Computed values

## In4As3Te [#121]
r2SCAN+rVV10 results
indium electric field gradient (Vzz): 11.1 ×10²¹ V/m²
(Vxx − Vyy)/Vzz at the In site: 0.01
magnitude of e²qQ/h at the In site: 207 MHz
highest pure quadrupole resonance frequency of indium: 34.6 MHz

## Eu3Ni4Ga4 [#217]
DFT (r2SCAN) results
europium electric field gradient (Vzz): -25.9 ×10²¹ V/m²
(Vxx − Vyy)/Vzz at the Eu site: 0.05
magnitude of e²qQ/h at the Eu site: 565 MHz
highest pure quadrupole resonance frequency of europium: 169 MHz
nickel electric field gradient (Vzz): -0.23 ×10²¹ V/m²
(Vxx − Vyy)/Vzz at the Ni site: 0.80

## silver hexafluorogermanate [#14]
DFT (r2SCAN) results
silver electric field gradient (Vzz): 3.02 ×10²¹ V/m²
(Vxx − Vyy)/Vzz at the Ag site: 0.92
germanium electric field gradient (Vzz): 1.41 ×10²¹ V/m²
(Vxx − Vyy)/Vzz at the Ge site: 0.22
magnitude of e²qQ/h at the Ge site: 6.67 MHz
highest pure quadrupole resonance frequency of germanium: 1.11 MHz

## CuCoMnTe3 [#11]
r2SCAN+rVV10 results
copper electric field gradient (Vzz): 0.90 ×10²¹ V/m²
(Vxx − Vyy)/Vzz at the Cu site: 0.93
magnitude of e²qQ/h at the Cu site: 4.78 MHz
highest pure quadrupole resonance frequency of copper: 2.71 MHz
cobalt electric field gradient (Vzz): 3.74 ×10²¹ V/m²
(Vxx − Vyy)/Vzz at the Co site: 0.50

## YMnAl [#62]
DFT (r2SCAN) results
aluminum electric field gradient (Vzz): 1.07 ×10²¹ V/m²
(Vxx − Vyy)/Vzz at the Al site: 0.71
magnitude of e²qQ/h at the Al site: 3.79 MHz
highest pure quadrupole resonance frequency of aluminum: 1.05 MHz

## SrCrF6 [#148]
r2SCAN+U results
chromium electric field gradient (Vzz): 10.7 ×10²¹ V/m²
(Vxx − Vyy)/Vzz at the Cr site: 0.01

## Ti4IrGa [#12]
DFT (r2SCAN) results
gallium electric field gradient (Vzz): -4.43 ×10²¹ V/m²
(Vxx − Vyy)/Vzz at the Ga site: 0.69
magnitude of e²qQ/h at the Ga site: 18.3 MHz
highest pure quadrupole resonance frequency of gallium: 9.84 MHz

## La2Pd2Ga [#12]
DFT (r2SCAN) results
gallium electric field gradient (Vzz): 5.07 ×10²¹ V/m²
(Vxx − Vyy)/Vzz at the Ga site: 0.07
magnitude of e²qQ/h at the Ga site: 21.0 MHz
highest pure quadrupole resonance frequency of gallium: 10.5 MHz

## BaCuSF [P4/nmm]
DFT (r2SCAN) results
fluorine electric field gradient (Vzz): 1.50 ×10²¹ V/m²
(Vxx − Vyy)/Vzz at the F site: 0.00

## Cs3Cd2Cl4F3 [#44]
r2SCAN+rVV10 results
cadmium electric field gradient (Vzz): 3.85 ×10²¹ V/m²
(Vxx − Vyy)/Vzz at the Cd site: 0.61

## C14H20CuN4O12Zn [P-1]
r2SCAN+rVV10 results
copper electric field gradient (Vzz): -5.57 ×10²¹ V/m²
(Vxx − Vyy)/Vzz at the Cu site: 0.28
magnitude of e²qQ/h at the Cu site: 29.6 MHz
highest pure quadrupole resonance frequency of copper: 15.0 MHz
zinc electric field gradient (Vzz): 3.52 ×10²¹ V/m²
(Vxx − Vyy)/Vzz at the Zn site: 0.64

## ordered CsCd0.5Zn0.5P [#72]
r2SCAN+rVV10 results
cesium electric field gradient (Vzz): 1.20 ×10²¹ V/m²
(Vxx − Vyy)/Vzz at the Cs site: 0.26
magnitude of e²qQ/h at the Cs site: 0.099 MHz
highest pure quadrupole resonance frequency of cesium: 0.021 MHz
cadmium electric field gradient (Vzz): 2.61 ×10²¹ V/m²
(Vxx − Vyy)/Vzz at the Cd site: 0.61

## ScSb3Te6 [R-3m]
r2SCAN+rVV10 results
scandium electric field gradient (Vzz): -0.35 ×10²¹ V/m²
(Vxx − Vyy)/Vzz at the Sc site: 0.00
magnitude of e²qQ/h at the Sc site: 1.84 MHz
highest pure quadrupole resonance frequency of scandium: 0.393 MHz
antimony electric field gradient (Vzz): -2.68 ×10²¹ V/m²
(Vxx − Vyy)/Vzz at the Sb site: 0.86

## γ-tellurium dioxide
DFT (r2SCAN) results
tellurium electric field gradient (Vzz): -51.4 ×10²¹ V/m²
(Vxx − Vyy)/Vzz at the Te site: 0.44

## MgAuZn [#63]
DFT (r2SCAN) results
magnesium electric field gradient (Vzz): 0.46 ×10²¹ V/m²
(Vxx − Vyy)/Vzz at the Mg site: 0.01
magnitude of e²qQ/h at the Mg site: 2.23 MHz
highest pure quadrupole resonance frequency of magnesium: 0.668 MHz
zinc electric field gradient (Vzz): 8.11 ×10²¹ V/m²
(Vxx − Vyy)/Vzz at the Zn site: 0.14

## FeCoAl2 [#139]
DFT (r2SCAN) results
aluminum electric field gradient (Vzz): -0.44 ×10²¹ V/m²
(Vxx − Vyy)/Vzz at the Al site: 0.00
magnitude of e²qQ/h at the Al site: 1.55 MHz
highest pure quadrupole resonance frequency of aluminum: 0.465 MHz

## HgVTeO6 [C2/c]
DFT (r2SCAN) results
vanadium electric field gradient (Vzz): 4.44 ×10²¹ V/m²
(Vxx − Vyy)/Vzz at the V site: 0.51
magnitude of e²qQ/h at the V site: 5.58 MHz
highest pure quadrupole resonance frequency of vanadium: 1.16 MHz
tellurium electric field gradient (Vzz): 3.77 ×10²¹ V/m²
(Vxx − Vyy)/Vzz at the Te site: 0.81

## Ba4PtAg [#123]
DFT (r2SCAN) results
barium electric field gradient (Vzz): 1.74 ×10²¹ V/m²
(Vxx − Vyy)/Vzz at the Ba site: 0.72
magnitude of e²qQ/h at the Ba site: 9.94 MHz
highest pure quadrupole resonance frequency of barium: 5.38 MHz
(Vxx − Vyy)/Vzz at the Ag site: 0.00

## Ti5Al [Cmmm]
DFT (r2SCAN) results
aluminum electric field gradient (Vzz): 0.74 ×10²¹ V/m²
(Vxx − Vyy)/Vzz at the Al site: 0.06
magnitude of e²qQ/h at the Al site: 2.61 MHz
highest pure quadrupole resonance frequency of aluminum: 0.782 MHz

## Mo2TeSe3 [P3m1]
r2SCAN+rVV10 results
tellurium electric field gradient (Vzz): -20.5 ×10²¹ V/m²
(Vxx − Vyy)/Vzz at the Te site: 0.00

## Na2AuSn3 [#194]
DFT (r2SCAN) results
tin electric field gradient (Vzz): -10.8 ×10²¹ V/m²
(Vxx − Vyy)/Vzz at the Sn site: 0.01

## MoMnPd4 [#123]
DFT (r2SCAN) results
molybdenum electric field gradient (Vzz): 1.28 ×10²¹ V/m²
(Vxx − Vyy)/Vzz at the Mo site: 0.00
magnitude of e²qQ/h at the Mo site: 0.683 MHz
highest pure quadrupole resonance frequency of molybdenum: 0.205 MHz
manganese electric field gradient (Vzz): -2.36 ×10²¹ V/m²
(Vxx − Vyy)/Vzz at the Mn site: 0.00

## ZrTi2Ni3PdAs4 [#6]
DFT (r2SCAN) results
zirconium electric field gradient (Vzz): 4.81 ×10²¹ V/m²
(Vxx − Vyy)/Vzz at the Zr site: 0.99
magnitude of e²qQ/h at the Zr site: 20.5 MHz
highest pure quadrupole resonance frequency of zirconium: 5.42 MHz

## BaYAgSe3 [#11]
r2SCAN+rVV10 results
silver electric field gradient (Vzz): 2.05 ×10²¹ V/m²
(Vxx − Vyy)/Vzz at the Ag site: 0.10
barium electric field gradient (Vzz): 2.83 ×10²¹ V/m²
(Vxx − Vyy)/Vzz at the Ba site: 0.16
magnitude of e²qQ/h at the Ba site: 16.2 MHz
highest pure quadrupole resonance frequency of barium: 8.11 MHz